DFT results

RhIr2Ga8 [C2/m] by r2SCAN => volume per atom 16.5 Å³/atom
Rb2Na(CO3)2 [R-3m] by r2SCAN => volume per atom 14.7 Å³/atom